Simulation summary

Li2AgGa2 (R-3m, rhombohedral) | r²SCAN | conventional cell volume (hexagonal axes) 228.3 Å³ | number of formula units Z 3
HfRuSb (F-43m) | r²SCAN | unit cell volume 248.0 Å³ | number of formula units Z 4 | volume per atom 20.67 Å³
Hg2SeTe (P3m1, trigonal) | PET-OMAD-S (machine-learned potential) | unit cell volume 253.5 Å³ | number of atoms in the cell 8 | volume per atom 31.69 Å³
Zr3TaSb2As2 (P-6m2) | SevenNet-0 (machine-learned potential) | volume of the conventional unit cell 348.3 Å³ | number of formula units Z 2 | volume per atom 21.77 Å³